Calculations on NpAs2 in P4/nmm with r²SCAN (remark: other calculations of this phase find no net moment) yield a total spin moment of 3.02 μB/formula unit.